DFT results

Ir7Y3B2 (R-3m) | r2SCAN | closest Ir–B contact distance 2.17 Å | closest Ir–Ir contact distance 2.69 Å | closest Y–B contact distance 3.11 Å | closest Y–Ir contact distance 3.11 Å